First-principles data

| Crystal | Symmetry | Functional | Remark | Result |
|---|---|---|---|---|
| Hf5Ga3 | P6_3/mcm, hexagonal | DFT-r2SCAN | - | volume of the conventional unit cell (Z = 2) 310.0 Å³; volume per atom 19.37 Å³ |
| AuIn | Cmcm, orthorhombic | DFT-r2SCAN | - | volume of the conventional unit cell (8 atoms) 168.2 Å³; volume per atom 21.03 Å³ |
| Mo3PtS8 | P-6m2, hexagonal | PBE+D3(BJ) | - | volume of the conventional unit cell 210.0 Å³; number of atoms in the cell 12 |
| Hf3Nb3C4 | P3m1, trigonal | MACE-MPA-0 (machine-learned potential) | - | volume of the conventional unit cell 143.2 Å³; number of formula units Z 1 |
| Rb2HfF6 | C2/c | DFT-r2SCAN | - | volume of the conventional unit cell (Z = 4) 563.4 Å³ |
| AgAsO2 | C2, monoclinic | DFT-r2SCAN | - | volume of the conventional unit cell (16 atoms) 266.9 Å³ |
| Lu15ScV16O64 | I-4m2 | DFT-r2SCAN | - | volume of the conventional unit cell 2435 Å³; number of atoms in the cell 192 |
| Na3Sr3Zn3BiAs2 | Imm2, orthorhombic | DFT-r2SCAN | - | volume of the conventional unit cell (24 atoms) 636.2 Å³; volume per atom 26.51 Å³ |
| PbTiO2Te | P4/mmm, tetragonal | DFT (LDA) | - | volume of the conventional unit cell 88.33 Å³; number of atoms in the cell 5; volume per atom 17.67 Å³ |
| cubic RuTe2 | - | DFT-PBE | - | volume of the conventional unit cell 270.1 Å³; number of formula units Z 4 |
| Al5N2P2As | Imm2, orthorhombic | MACE-MPA-0 (machine-learned potential) | doubtful: it relaxed to a cell whose proportions differ from the given one's by over 8% | volume of the conventional unit cell (20 atoms) 327.7 Å³; volume per atom 16.38 Å³ |
| Pd2AuSn | P4/mmm, tetragonal | r²SCAN+SOC | - | volume of the conventional unit cell 134.9 Å³; number of atoms in the cell 8 |
| NaCu2Ag3Cl6 | C2 | GFN1-xTB (tight binding) | - | volume of the conventional unit cell (24 atoms) 588.7 Å³ |
| Mo3Al2N | P4_132, cubic | DFT-r2SCAN | - | volume of the conventional unit cell 317.0 Å³; number of atoms in the cell 24 |
| GeS2 | P3_221, trigonal | PBE+D3(BJ) | - | volume of the conventional unit cell (9 atoms) 202.4 Å³; volume per atom 22.49 Å³ |
| Cd5STe4 | R3m, rhombohedral | DFT-PBEsol | - | volume of the conventional unit cell (hexagonal axes) 966.5 Å³; number of formula units Z 3 |
| In2Al4AsPSb4 | Cm, monoclinic | DFT-r2SCAN | - | volume of the conventional unit cell (24 atoms) 685.7 Å³ |
| inverse perovskite Ti3InC | - | DFT-PBEsol | - | volume of the conventional unit cell 74.07 Å³; number of formula units Z 1 |
| HfCrIr6 | P4/mmm, tetragonal | DFT-PBEsol | - | volume of the conventional unit cell (8 atoms) 114.2 Å³ |
| K3Ni2F7 | I4/mmm | DFT-r2SCAN | - | volume of the conventional unit cell (24 atoms) 335.3 Å³ |
| Y2PdTe | Cmcm | r²SCAN+rVV10 | - | volume of the conventional unit cell 411.0 Å³; number of formula units Z 4 |
| C5H5FBrN | P2_1/m, monoclinic | HSE06+D3 | - | volume of the conventional unit cell 325.4 Å³; number of atoms in the cell 26 |
| WMo3N2 | C2/m | PET-OMat-S (machine-learned potential) | - | volume of the conventional unit cell (24 atoms) 294.1 Å³ |
| VPd2Au | P4/mmm, tetragonal | rev-vdW-DF2 | - | volume of the conventional unit cell 60.71 Å³; number of atoms in the cell 4 |